| crystal | symmetry | case | method | remark | result | expt. |
|---|---|---|---|---|---|---|
| Sc3Cu2Au | No. 164 | - | DFT-r2SCAN | - | absorption of a small sphere in water (400 to 700 nm) 26 μm²/μm³; absorption of a small sphere in water (700 to 1350 nm) 9.1 μm²/μm³ | - |
| Rb2NaMg2H7 | I4/mmm | - | DFT-r2SCAN | - | hole mass (in the ab plane) 0.85 m_e | - |
| RaEuHfSnO6 | F-43m | 119Sn Mössbauer spectrum | DFT-r2SCAN | - | isomer shift against CaSnO3 or SnO2 (Sn) 0.03 mm/s; quadrupole splitting (Sn) 0.00 mm/s | - |
| Rb2Cd2SSe2 | No. 12 | - | DFT-r2SCAN | without LO-TO splitting | highest zone-center phonon frequency 338 cm-1 | - |
| glassy Nb0.21Hf0.12Te0.67O2.105 | - | - | DFT-r2SCAN | a learned potential made the glass | static dielectric constant 21.309 | - |
| CdTeAt | No. 12 | - | r²SCAN+rVV10 | - | calculated least direct gap 1.39 eV; calculated band gap with spin-orbit coupling 0.96 eV; calculated least direct gap with spin-orbit coupling 1.07 eV | - |
| 9R copper | - | - | DFT-r2SCAN | - | unscreened plasma energy of free electrons 8.88 eV; plasmonic quality −ε1/ε2 at 633 nm 0.90; sunlight absorbed by an opaque piece 22 %; daylight through a 10 nm film 32 %; width of hyperbolic range 0.00 eV; mean interband ε2 from 800 to 2500 nm 4.4 | Cu (Fm-3m): plasma energy 8.9 eV |
| zinc orthoperiodate | No. 201 | - | DFT-HSE06 | - | calculated least direct gap 2.69 eV; calculated band gap with spin-orbit coupling 2.70 eV | - |